Calculated properties

Task: estimate the r2SCAN+DMFT at 600 K with a fixed double counting result for Fe2Ni9Sb (P-3m1) (double counting: fixed, bands: r2scan, kelvin: 600) (remark: sensitive to the assumed scattering).
Answer: S²σ (paramagnetic, DMFT, T = 600 K) 1.9 μW/(cm K²)